We ran DFT (PBEsol) on the Ti-Co compound Ti7Co in Pm-3 and found that its unit cell volume is 122.7 Å³, its number of formula units Z is 1 and its volume per atom is 15.34 Å³.

We ran r2SCAN+rVV10 on CaMg2Mn6P6 in R-3 and found that its cell volume V (hexagonal axes, 45 atoms) is 806.9 Å³.

We ran DFT (r2SCAN) on the titanium tin oxide Ti4SnO10 in P-1 and found that its cell volume V (Z = 2) is 323.4 Å³.

When CrY2TeO8 in Cmmm is calculated with PET-OMat-S (machine-learned potential), the unit cell volume (Z = 2) is 313.7 Å³.

We ran DFT (PBEsol) on Ga5NAs4 in Imm2 and found that its unit cell volume is 398.8 Å³ and its number of atoms in the cell is 20.

When the Ta-Ni-Ru-Pt compound TaNiRuPt in Pmmm is calculated with DFT (r2SCAN), the cell volume (4 atoms) is 56.28 Å³.

When the Sr-Pd compound SrPd3 in Pm-3m is calculated with DFT (r2SCAN), the conventional cell volume is 74.44 Å³, the number of formula units Z is 1 and the volume per atom is 18.61 Å³.

We ran EAM (force field) on the Pt-Ni-Al compound PtNi5Al2 in R-3m and found that its conventional cell volume (hexagonal axes, 24 atoms) is 297.2 Å³.

We ran r2SCAN+SOC on the Pt-Pd-Cu-Ga compound PtPdCuGa in P4mm and found that its cell volume V is 55.38 Å³ and its number of formula units Z is 1.

When HfGeO4 in I-4m2 is calculated with AM05, the volume of the unit cell (12 atoms) is 148.2 Å³.

When the copper magnesium oxide CuMg3O4 in Cmmm is calculated with r2SCAN+U, the cell volume is 149.8 Å³ and the number of atoms in the cell is 16.

We ran rVV10 on the molybdenum tungsten sulfide MoWS6 in P4cc and found that its conventional cell volume is 395.2 Å³, its number of formula units Z is 2 and its volume per atom is 24.70 Å³.

When Hg2NiWO6 in P1 is calculated with DFT (r2SCAN), the unit cell volume is 291.2 Å³ and the number of atoms in the cell is 20.

We ran MACE-MPA-0 (machine-learned potential) on rock-salt LaSb and found that its unit cell volume (8 atoms) is 282.8 Å³.

We ran DFT (PBE) on ordered Na0.25Li0.75H in Pm-3m and found that its volume of the unit cell is 78.72 Å³ and its number of atoms in the cell is 8.

When the Nb-Mo compound Nb5Mo3 in Pmm2 is calculated with DFT (r2SCAN), the volume of the conventional unit cell is 135.9 Å³, the number of atoms in the cell is 8 and the volume per atom is 16.99 Å³.